First-principles data

YMnCo4 in F-43m by r2SCAN → nearest-neighbour Co–Co distance 2.44 Å, d_NN(Mn–Co) 2.88 Å, d_NN(Y–Co) 2.88 Å
BaCmCl5 in C2/c by r2SCAN+rVV10 → shortest Cm–Cl bond length 2.77 Å, d_NN(Ba–Cl) 3.17 Å
Tb2Mn12P7 in P-6 by r2SCAN → d_NN(Mn–P) 2.31 Å, d_NN(Tb–P) 2.89 Å
Ba6AsS2Br3 in C2/m by r2SCAN+rVV10 → d_NN(Ba–S) 3.15 Å, d_NN(Ba–As) 3.18 Å, d_NN(Ba–Br) 3.36 Å
Y3Zr2N4 in P-3m1 by r2SCAN+rVV10 → d_NN(Zr–N) 2.30 Å, d_NN(Y–N) 2.40 Å
AmTa3O9 in P21/m by r2SCAN → d_NN(Ta–O) 1.84 Å, d_NN(Am–O) 2.42 Å
ZnSb2O6 in P-31m by r2SCAN → d_NN(Sb–O) 1.99 Å, d_NN(Zn–O) 2.17 Å
Ba2CePaN4 in P2/m by r2SCAN → d_NN(Pa–N) 2.31 Å, d_NN(Ce–N) 2.45 Å, d_NN(Ba–N) 2.88 Å